Calculated properties

Crystal; Symmetry; Method; Result
SrGeB2O6; R-3; r2SCAN; B 122 GPa
CoNi2Li3O6; C2/m; r²SCAN+U shifted to the HSE06 gap; "calculated optical absorption onset relative to Eg 0.25 eV; absorption threshold for vertical transitions at α = 10 μm⁻¹ 2.41 eV; direct absorption coefficient at 589 nm 0.00 per μm; ideal PCE at 0.5 μm absorber thickness (direct transitions only) 16.1 %"
YO2; P-1; r2SCAN; net spin moment 0.11 Bohr magnetons per atom
ScLaO2Se; Cmcm; r2SCAN; "calculated volume deformation potential of the minimum direct band gap -1.80 eV; B 81.6 GPa"